At the r2SCAN meta-GGA level, ErBi₂O₄I in P4/mmm shows a bulk modulus of 75 GPa.
At the r2SCAN+U level, CrSc$_{2}$SbO$_{8}$ in Cmmm shows a bulk modulus of 200 GPa.
At the r2SCAN meta-GGA level, Sn$_{2}$LaCa$_{3}$ in Pmc2$_{1}$ shows a bulk modulus of 38 GPa.
At the r2SCAN meta-GGA level, BaLaF5 in P4/mmm shows a bulk modulus of 85 GPa.
At the r2SCAN meta-GGA level, ScHf2P in Cmcm shows a bulk modulus of 117 GPa.
At the r2SCAN meta-GGA level, Zn$_{3}$LaAs$_{3}$ in Pnma shows a bulk modulus of 70 GPa.
At the r2SCAN meta-GGA level, Pd$_{5}$Se in C2/m shows a bulk modulus of 157 GPa.
According to PET-OMat-S (machine-learned potential), La$_{2}$PTe in P4/mmm has a bulk modulus of 66 GPa.